According to r2SCAN+rVV10, K5Br4Cl (space group I4/m) has a single-particle level of the hole polaron measured from the VBM of 2.46 eV, a self-trapping energy for holes of 0.77 eV and an energy barrier for small-polaron hopping of holes of 0.298 eV.
According to r2SCAN+rVV10, C3O2S2F4 (space group P21/c) has a single-particle level of the hole polaron measured from the VBM of 1.32 eV and a self-trapping energy for holes of 0.537 eV.